{"formula": "LaScSe2", "sg": "R3m, rhombohedral", "xc": "r2SCAN+SOC", "volume of the unit cell (hexagonal axes, Z = 3) [Å³]": 293.3}
{"formula": "Na2PbSiO4", "sg": "Pmmm, orthorhombic", "xc": "PBE+D3(BJ)", "volume of the unit cell (Z = 1) [Å³]": 93.11, "volume per atom [Å³]": 11.64}
{"formula": "SiSbTe3", "sg": "R-3, rhombohedral", "xc": "r2SCAN+rVV10", "volume of the unit cell (hexagonal axes, Z = 6) [Å³]": 972.2}
{"formula": "BaAg8", "sg": "Cmcm", "xc": "r²SCAN", "volume of the unit cell [Å³]": 808.2, "number of formula units Z": 4, "volume per atom [Å³]": 22.45}
{"formula": "CuInSn", "sg": "P63mc, hexagonal", "xc": "r2SCAN+rVV10", "volume of the unit cell (Z = 2) [Å³]": 127.6}
{"formula": "SrPt2Ge", "sg": "R-3m, rhombohedral", "xc": "PET-OMat-S (machine-learned potential)", "volume of the unit cell (hexagonal axes, Z = 3) [Å³]": 270.1, "volume per atom [Å³]": 22.51}
{"formula": "Si3GeN4", "sg": "Pm, monoclinic", "xc": "PET-OMat-S (machine-learned potential)", "volume of the unit cell [Å³]": 106.0, "number of formula units Z": 1}
{"formula": "CaGa2Al2", "sg": "P4/nmm", "xc": "GGA-PBEsol", "volume of the unit cell [Å³]": 201.4, "number of formula units Z": 2, "volume per atom [Å³]": 20.14}
{"formula": "BaSiTeO6", "sg": "P312, trigonal", "xc": "r²SCAN", "volume of the unit cell [Å³]": 125.6, "number of formula units Z": 1}
{"formula": "CoPd7", "sg": "Fm-3m, cubic", "xc": "r²SCAN", "volume of the unit cell [Å³]": 468.2, "number of atoms in the cell": 32}
{"formula": "Ba3In2As4", "sg": "C2/m", "xc": "HSE", "volume of the unit cell (18 atoms) [Å³]": 575.5}
{"formula": "Ra2BiI", "sg": "Fd-3m, cubic", "xc": "r2SCAN+rVV10", "volume of the unit cell [Å³]": 3228, "number of atoms in the cell": 64}